Computed values

Calculations on Ga2Sr3O6 (R3c, rhombohedral) with r2SCAN+U yield a magnetic moment of 0.00 μB/formula unit.

Calculations on TiVWC3 (P-6, hexagonal) with AM05 yield a magnetic moment per formula unit of 0.00 μB.

Calculations on Ba3TmRu2O9 (P63/mmc) with DFT-r2SCAN (remark: 4f moments left out) yield a total spin moment of 0.00 μB per formula unit.

With DFT-r2SCAN, we obtain for LaBa3BC25F5 (R3, rhombohedral) a total magnetic moment per formula unit of 0.00 μB.

With optB86b-vdW, we obtain for CuZnBa4O6 (C2/m, monoclinic) (remark: another spin order may be lower) a total magnetic moment per formula unit of 1.00 μB.

Calculations on AlBe2NaO4 (R-3m, rhombohedral) with DFT-r2SCAN yield a magnetic moment of 0.00 μB per formula unit.

With DFT (LDA), we obtain for Ag2AuTi (I4/mmm, tetragonal) a net magnetic moment of 0.08 μB per formula unit.

Calculations on SrNaAs (P-62m, hexagonal) with DFT-HSE06 yield a net magnetic moment of 0.00 μB/formula unit.